At the r2SCAN+rVV10 level, YAl3S6 (space group Pbca) shows a magnetic moment per formula unit of 0.00 μB.

According to PW91, FeCoPdNi (space group Pmmm, #47) (remark: another spin order may be lower) has a magnetic moment per formula unit of 5.62 μB.

According to r²SCAN, Ba2Pt2PbGe (space group P21) has a magnetic moment per formula unit of 0.00 μB.

According to r2SCAN+U, BaCaCrF<sub>7</sub> (space group P2<sub>1</sub>/c, #14) has a magnetic moment per formula unit of 3.0 μB.

At the r²SCAN level, Sc<sub>2</sub>Mg<sub>3</sub>Co<sub>3</sub> (space group R-3m, #166) (remark: the magnetic order is undecided) shows a magnetic moment per formula unit of 3.74 μB.

At the r²SCAN level, B<sub>3</sub>As<sub>2</sub>PO<sub>12</sub> (space group C2, #5) shows a magnetic moment per formula unit of 0.00 μB.

At the PBE level, ScRhSn (space group Pnma, #62) shows a magnetic moment per formula unit of 0.00 μB.

At the LDA level, Ce2TiAlO6 (space group R-3) (remark: another spin order may be lower) shows a magnetic moment per formula unit of 3.0 μB.